formula  symmetry  functional  result
LaMoON$_2$  P2$_1$/c  r²SCAN  occupation n_2p per O atom 4.9; mean energy of the filled oxygen 2p states measured from the Fermi level -4.62 eV; occupation n_2p per N atom 3.9; mean energy of the filled nitrogen 2p states measured from the Fermi level -4.05 eV
Ca3Pd7Ag2  R-3m  r²SCAN  occupation n_4d per Pd atom 9.5; mean energy of the filled palladium 4d states measured from the Fermi level -2.58 eV; occupation n_4d per Ag atom 9.9; mean energy of the filled silver 4d states measured from the Fermi level -4.83 eV
SrMnGaP  P4/nmm  r2SCAN+rVV10  occupation n_3d per Mn atom 5.6; mean energy of the filled manganese 3d states measured from the Fermi level -3.67 eV; occupation n_4s per Ga atom 1.3; mean energy of the filled gallium 4s states measured from the Fermi level -5.78 eV; occupation n_4p per Ga atom 2.2; mean energy of the filled gallium 4p states measured from the Fermi level -2.47 eV
ScHfRuRh  F$\bar{4}$3m  r²SCAN  occupation n_4d per Rh atom 8.3; mean energy of the filled rhodium 4d states measured from the Fermi level -3.35 eV
Ba$_3$Mn$_2$O$_8$  R$\bar{3}$m  r2SCAN+U  occupation n_5p per Ba atom 5.9; centre of gravity of the occupied Ba 5p states with respect to the top of the valence band -11.23 eV; occupation n_3d per Mn atom 4.8; centre of gravity of the occupied Mn 3d states with respect to the top of the valence band -4.28 eV; occupation n_2p per O atom 5.0; centre of gravity of the occupied O 2p states with respect to the top of the valence band -2.87 eV
Ca3Fe2Mo2O12  P1  r2SCAN+U  occupation n_3d per Fe atom 5.6; centre of gravity of the occupied Fe 3d states with respect to the top of the valence band -5.50 eV; occupation n_4d per Mo atom 3.3; centre of gravity of the occupied Mo 4d states with respect to the top of the valence band -4.37 eV; occupation n_2p per O atom 5.0; centre of gravity of the occupied O 2p states with respect to the top of the valence band -2.36 eV
FrAlSe2  C2/c  r2SCAN+rVV10  occupation n_3p per Al atom 1.7; occupation n_4p per Se atom 4.8; centre of gravity of the occupied Se 4p states with respect to the top of the valence band -1.65 eV
Hf$_4$ZnGeC$_2$  P$\bar{6}$m2  r²SCAN  occupation n_5d per Hf atom 3.0; mean energy of the filled hafnium 5d states measured from the Fermi level -2.90 eV; occupation n_3d per Zn atom 9.9; mean energy of the filled zinc 3d states measured from the Fermi level -6.86 eV; occupation n_4s per Ge atom 1.4; mean energy of the filled germanium 4s states measured from the Fermi level -8.79 eV
Ag$_2$HgHF$_6$  Pc  r²SCAN  occupation n_4d per Ag atom 9.6; centre of gravity of the occupied Ag 4d states with respect to the top of the valence band -1.80 eV; occupation n_5d per Hg atom 9.9; centre of gravity of the occupied Hg 5d states with respect to the top of the valence band -5.39 eV; occupation n_1s per H atom 0.3; centre of gravity of the occupied H 1s states with respect to the top of the valence band -8.03 eV
Ba$_2$In$_2$Sb$_3$  C2/m  r2SCAN+rVV10  occupation n_5p per Ba atom 6.0; mean energy of the filled barium 5p states measured from the Fermi level -14.04 eV; occupation n_5s per In atom 1.3; mean energy of the filled indium 5s states measured from the Fermi level -5.53 eV; occupation n_5p per In atom 1.9; occupation n_5s per Sb atom 1.7
CsBaAsSe$_4$  P2$_1$/m  r2SCAN+rVV10  occupation n_4p per As atom 2.9; occupation n_4p per Se atom 4.8; centre of gravity of the occupied Se 4p states with respect to the top of the valence band -1.66 eV
Ce$_2$PbAt$_2$  P$\bar{3}$m1  r2SCAN+rVV10  occupation n_5d per Ce atom 1.8; centre of gravity of the occupied Ce 5d states with respect to the top of the valence band -1.92 eV; occupation n_4f per Ce atom 1.2; centre of gravity of the occupied Ce 4f states with respect to the top of the valence band -0.08 eV; occupation n_6s per Pb atom 1.5; centre of gravity of the occupied Pb 6s states with respect to the top of the valence band -7.71 eV
Ru2GaAl  P4/mmm  r²SCAN  occupation n_3p per Al atom 2.0; mean energy of the filled aluminum 3p states measured from the Fermi level -3.76 eV
TiRh6In5  Cmmm  r²SCAN  occupation n_3d per Ti atom 2.6; mean energy of the filled titanium 3d states measured from the Fermi level -2.77 eV; occupation n_4d per Rh atom 8.5; mean energy of the filled rhodium 4d states measured from the Fermi level -2.66 eV; occupation n_5s per In atom 1.0; mean energy of the filled indium 5s states measured from the Fermi level -7.01 eV
Sc$_6$Ni$_5$Ge  Cmmm  r²SCAN  occupation n_4p per Ge atom 3.4; mean energy of the filled germanium 4p states measured from the Fermi level -2.97 eV
Rb$_2$Sn$_2$(NH$_3$)  P2$_1$/c  r2SCAN+rVV10  occupation n_2p per N atom 4.3; centre of gravity of the occupied N 2p states with respect to the top of the valence band -6.98 eV; occupation n_1s per H atom 0.5; centre of gravity of the occupied H 1s states with respect to the top of the valence band -8.82 eV
Y$_4$RhIn  F$\bar{4}$3m  r²SCAN  occupation n_5p per In atom 2.4; mean energy of the filled indium 5p states measured from the Fermi level -2.08 eV
MgZrHg$_2$  P4/mmm  r²SCAN  occupation n_4d per Zr atom 3.5; mean energy of the filled zirconium 4d states measured from the Fermi level -1.60 eV; occupation n_5d per Hg atom 9.9; mean energy of the filled mercury 5d states measured from the Fermi level -7.94 eV
Er2Mo3Si4  P21/c  r²SCAN  occupation n_5d per Er atom 2.4; mean energy of the filled erbium 5d states measured from the Fermi level -3.08 eV; occupation n_4d per Mo atom 5.4; mean energy of the filled molybdenum 4d states measured from the Fermi level -2.65 eV; occupation n_3p per Si atom 2.8; mean energy of the filled silicon 3p states measured from the Fermi level -3.65 eV
La$_2$Co$_3$  Fdd2  r²SCAN  occupation n_5d per La atom 2.4; mean energy of the filled lanthanum 5d states measured from the Fermi level -2.07 eV; occupation n_4f per La atom 0.2; mean energy of the filled lanthanum 4f states measured from the Fermi level -1.44 eV; occupation n_3d per Co atom 7.8; mean energy of the filled cobalt 3d states measured from the Fermi level -2.10 eV
BaPdAgGe$_2$  I$\bar{4}$m2  r²SCAN  occupation n_4s per Ge atom 1.6; mean energy of the filled germanium 4s states measured from the Fermi level -8.40 eV; occupation n_4p per Ge atom 3.2; mean energy of the filled germanium 4p states measured from the Fermi level -2.55 eV
SrInSn2  P4/mmm  r²SCAN  occupation n_5p per Sn atom 2.9; mean energy of the filled tin 5p states measured from the Fermi level -2.43 eV
GdBi$_3$Cr$_4$O$_{12}$  Pm  r2SCAN+U  occupation n_5d per Gd atom 1.2; centre of gravity of the occupied Gd 5d states with respect to the top of the valence band -3.88 eV; occupation n_4f per Gd atom 7.1; centre of gravity of the occupied Gd 4f states with respect to the top of the valence band -3.54 eV; occupation n_6s per Bi atom 1.8; centre of gravity of the occupied Bi 6s states with respect to the top of the valence band -8.78 eV
BaMg2IrZn  P4/mmm  r²SCAN  occupation n_5p per Ba atom 6.0; mean energy of the filled barium 5p states measured from the Fermi level -14.31 eV; occupation n_5d per Ir atom 8.8; mean energy of the filled iridium 5d states measured from the Fermi level -2.24 eV; occupation n_3d per Zn atom 10; mean energy of the filled zinc 3d states measured from the Fermi level -6.73 eV